Calculated properties

With r²SCAN, we obtain for CaHfGeO5 [C2/c] a unit cell volume of 424.6 Å³ and a number of atoms in the cell of 32. Calculations on TlAsO₂ [Cc] with r2SCAN+rVV10 yield a volume of the conventional unit cell (Z = 4) of 293.1 Å³.